- ZnGa2ZrN4 [R3m]: a calculation of effective masses (r2SCAN on HSE06's structure, without spin-orbit coupling) minimum directional electron effective mass 0.64 m_0, maximum directional electron effective mass 6.54 m_0, electron density-of-states effective mass 2.82 m_0, CB to CB+1 separation ΔE at the CBM k-point 2.08 eV, minimum CB to CB+1 separation ΔE_min around the CBM 1.97 eV, average hole effective mass 0.70 m_0
- ordered In0.25Ga0.75Se [Pm]: r2SCAN+rVV10 minimum directional electron effective mass 0.15 m_0, CB to CB+1 separation ΔE at the CBM k-point 0.27 eV, m*_DOS,h 0.71 m_0, maximum eigenvalue of the hole effective-mass tensor 1.66 m_0, VB1–VB2 splitting at the VBM 1.26 eV, minimum CB to CB+1 separation ΔE_min around the CBM 0.19 eV
- RbIn4Br5 [P4/mmm]: DFT-r2SCAN minimum directional electron effective mass 0.30 m_0, maximum directional electron effective mass 0.43 m_0, electron density-of-states effective mass 0.33 m_0, CB to CB+1 separation ΔE at the CBM k-point 1.17 eV, minimum CB to CB+1 separation ΔE_min around the CBM 0.73 eV, splitting between the spin-up and spin-down conduction band minima 0.00 eV
- magnesium imide [P4/nmm]: DFT-r2SCAN minimum directional electron effective mass 0.28 m_0, maximum directional electron effective mass 0.42 m_0, electron density-of-states effective mass 0.31 m_0, CB to CB+1 separation ΔE at the CBM k-point 1.71 eV, minimum CB to CB+1 separation ΔE_min around the CBM 1.65 eV, lowest hole effective mass in any crystal direction 1.35 m_0